First-principles data

When RbNaSiS3 (space group P-1) is calculated with r2SCAN+rVV10, the quadrupole coupling size (Na) is 0.742 MHz, the highest NQR line (Na) is 0.418 MHz, the field gradient Vzz (Si) is -3.46 ×10²¹ V/m² and the field gradient's asymmetry (Si) is 0.87.